DFT results

KAcPb2Se4 (I4/mmm)
functional: SevenNet-l3i5 (machine-learned potential)
unit cell volume (16 atoms): 509.6 Å³

SrIn₅ intermetallic (P6/mmm, hexagonal)
functional: PET-MAD-S 1.6 (machine-learned potential)
unit-cell volume (6 atoms): 164.0 Å³

Zn₂HgPAs (P4mm, tetragonal)
functional: PET-OMat-S (machine-learned potential)
unit-cell volume: 112.2 Å³
number of atoms in the cell: 5

MnAuO3 (P21/m)
functional: r2SCAN+U
conventional cell volume: 130.2 Å³
number of formula units Z: 2

NiCuAl₂ intermetallic (P-3m1, trigonal)
functional: r2SCAN
conventional cell volume: 104.6 Å³
number of atoms in the cell: 8

Mo3S4Se2 (Cm)
functional: PET-MAD-S 1.6+D3(BJ) (machine-learned potential)
conventional cell volume: 337.7 Å³
number of formula units Z: 2

OsRb₂O₂Br₄ (I4/mmm, tetragonal)
functional: r2SCAN+rVV10
unit-cell volume (Z = 2): 506.9 Å³

Re₃Ag intermetallic (Cmmm, orthorhombic)
functional: vdW-DF-cx
cell volume V (8 atoms): 122.9 Å³
volume per atom: 15.36 Å³

SrAg₂Sn₂ intermetallic (I4/mmm, tetragonal)
functional: r2SCAN+rVV10
volume of the unit cell: 252.0 Å³
number of atoms in the cell: 10
volume per atom: 25.20 Å³

ordered Pb₃Hg₀.₅Zn₀.₅Te₄ (P2/m, monoclinic)
functional: PBE
conventional cell volume: 557.2 Å³
number of atoms in the cell: 16

cadmium beryllium selenide (CdBeSe₂) (I-42d, tetragonal)
functional: r2SCAN+rVV10
unit cell volume: 350.4 Å³
number of formula units Z: 4
volume per atom: 21.90 Å³

gadolinium chromium germanide (GdCrGe₃) (P6₃/mmc, hexagonal)
functional: PET-OMat-S (machine-learned potential)
unit-cell volume (Z = 2): 185.0 Å³

Al₂CTe (I-42d, tetragonal)
functional: r2SCAN
cell volume: 298.3 Å³
number of formula units Z: 4

YbBeF4 (P21/c)
functional: r2SCAN
volume of the unit cell: 280.1 Å³
number of formula units Z: 4

Ra2AcAgCu2O7 (Pmmm)
functional: r2SCAN
cell volume V: 197.3 Å³
number of formula units Z: 1

lithium barium niobium selenide (LiBaNbSe₄) (I-4, tetragonal)
functional: r2SCANh
volume of the conventional unit cell (Z = 2): 428.4 Å³
volume per atom: 30.60 Å³